We ran r2SCAN on GaPt2SbTi2 (I-42d, tetragonal) and found that its formation energy is -0.96 eV atom⁻¹.

When zinc-site antimony (SbZn) (next to 4 Te) in SSe2Te2Zn5 (I-4m2, tetragonal) (substitution level 1/15) is calculated with HSE06, the computed largest gap near E_F is 0.624 eV, the computed gap between the highest occupied and lowest unoccupied levels is 0.476 eV, the net spin magnetization integrated over the cell is 1 μ_B and the highest spin moment of any atom is 0.361 μ_B.

When AmEu2O6Ta (P21/c, monoclinic) is calculated with r2SCAN shifted to the HSE06 gap, the refractive index n_b at 589 nm is 1.42, the RI at 589 nm (close to the ab-plane normal) is 1.80 and the principal refractive index at 589 nm (5° from a) is 2.22.

We ran r2SCAN on Ag2LaSr (Fm-3m, cubic) and found that its wavelength at the reflectance minimum is 530 nm and its dip reflectivity R_dip is 31 %.

As measured, InAsO4 (phase not stated) has a formation enthalpy of -233.8 kcal/mol, or -1.69 eV/atom (298 K). When indium arsenate (InAsO4) (C2221, orthorhombic) is calculated with PBEsol (remark: doubtful: it relaxed to a cell whose proportions differ from the given one's by over 8%), the formation energy is -1.35 eV atom⁻¹.

When TiV2Ga2 (P4/mbm) is calculated with r2SCAN, the total magnetic moment per atom is 0.00 Bohr magnetons per atom.

We ran N12 on iron-site aluminum (AlFe) in FeTa3W2 (P4/mmm, tetragonal) (substitution level 1/4) and found that its DOS within ~0.4 eV of E_F is 0.710 states/eV per atom, its spin polarisation near the Fermi level is 13.27 %, its net spin magnetization integrated over the cell is 1.873 μ_B and its highest spin moment of any atom is 1.067 μ_B.

We ran r2SCAN on Al2Ge2La3 (C2/m, monoclinic) and found that its imaginary dielectric function ε_2 (interband only) at 0.5 eV is 39, its imaginary dielectric function ε_2 (interband only) at 0.75 eV is 30, its imaginary dielectric function ε_2 (interband only) at 1 eV is 21, its imaginary dielectric function ε_2 (interband only) at 1.25 eV is 18, its imaginary dielectric function ε_2 (interband only) at 1.5 eV is 19 and its imaginary dielectric function ε_2 (interband only) at 2 eV is 19.

When Cl6KMgMn (C2/c, monoclinic) (temperature: 300 K) is calculated with r2SCAN+U+rVV10, the intragrain lattice thermal conductivity along a for a grain size of 100 nm is 1.0 W/m-K, the lattice thermal conductivity along the b axis within a single 100 nm grain is 0.86 W/m-K and the κ_L along c in a single 100 nm grain is 0.48 W/m-K.

When Co2Ge2Sc (I4/mmm, tetragonal) is calculated with r2SCAN, the formation energy is -0.45 eV atom⁻¹.

When In2GaN3 (Cmc21) is calculated with PET-MAD-S 1.6 (machine-learned potential), the atomic volume is 14.0 Å3/atom.

We ran r2SCAN on GaPtSn (F-43m, cubic) and found that its imaginary dielectric function ε_2 (interband only) at 3 eV is 14 and its imaginary dielectric function ε_2 (interband only) at 5 eV is 5.9.

We ran r2SCAN on La2RhSi2 (C2/m, monoclinic) (remark: metallic, and in good metals electrons carry most of the heat) and found that its bulk modulus divided by modulus of rigidity is 1.79, its longitudinal sound velocity is 4.53 km s⁻¹, its transverse sound velocity is 2.56 km s⁻¹, its mean sound velocity v_m is 2.85 km s⁻¹, its Debye characteristic temperature is 298 K and its κ_ph,min is 0.66 W/m-K.

We ran r2SCAN on AuHf2Mn (P4/mmm, tetragonal) and found that its g(E_F) is 0.58 per eV per atom.

We ran r2SCAN on H2N3Ti5 (R-3m, rhombohedral) and found that its formation energy is -1.38 eV atom⁻¹.

When SeF4 (P212121) is calculated with r2SCAN+rVV10, the ∂E_g/∂p is 25.8 meV/GPa, the computed slope of E_g versus the natural logarithm of volume is -0.32 eV, the computed volume deformation potential of the minimum direct band gap is -0.47 eV and the bulk modulus of elasticity is 12.5 GPa.

When La2Ni3Zn2 (C2/m, monoclinic) is calculated with r2SCAN, the small-sphere absorption in water over the 400–700 nm range is 14 μm²/μm³ and the small-sphere absorption in water over the 700–1350 nm range is 5.0 μm²/μm³.

When SnHfSiGeO7 (P1) is calculated with r2SCAN, the lowest zone-center optical phonon frequency (negative if imaginary) is 67.32 cm^-1.

When CsKS (F-43m, cubic) is calculated with PBEsol, the polycrystalline shear modulus in the Voigt-Reuss-Hill approximation is 5.71 GPa, the aggregate Young's modulus Y (VRH) is 15.45 GPa, the second-order elastic constant C11 is 30.37 GPa, the second-order elastic constant C12 is 11.11 GPa and the second-order elastic constant C44 is 3.97 GPa.

We ran r2SCAN on InRhU (P-62m, hexagonal) and found that its d_NN(Rh–In) is 2.73 Å and its d_NN(U–Rh) is 3.00 Å.

We ran HSE06 on double perovskite La2LiMoO6 and found that its largest atomic magnetic moment is 0.48 μ_B, its saturation magnetisation μ_0M_s is 0.09 T and its energy by which FM order is favored over the best competing order is 2 meV per magnetic atom.

When Cl6CrCs2Rb (Fm-3m, cubic) is calculated with r2SCAN+U+rVV10 shifted to the HSE06 gap, the long-wavelength refractive index is 1.70, the high-frequency relative permittivity is 2.89, the real refractive index (589 nm) is 1.73, the Abbe value is 33, the optical absorption edge at 1 μm⁻¹ (direct transitions only) is 4.53 eV and the computed absorption threshold measured from the band-gap energy is 0.13 eV.

We ran r2SCAN on BaLaCu2Si2 (P-3m1) and found that its K_0 is 67 GPa.

We ran r2SCAN+rVV10 on P6/mmm VB2(10-11) on P63/mmc WS2(0001) and found that its shortest interatomic distance across the interface is 2.72 Å and its interface dipole is 0.321 eV.